Simulation summary

Se3Sn2Tl2 [C2/m, monoclinic] by r²SCAN+rVV10 → mean atomic volume 29.0 Å³ per atom
Bi2S2Te [C2/m, monoclinic] by HSE06+D3(BJ) (remark: without LO-TO splitting) → ω_max(Γ) 258 1/cm
CSbSc4Sn [Cmcm, orthorhombic] by DFT-r2SCAN → DOS at EF with SOC 0.71 per eV per atom
Heusler NbCo2Al [Fm-3m] by GAM → calculated electronic band gap 0.00 eV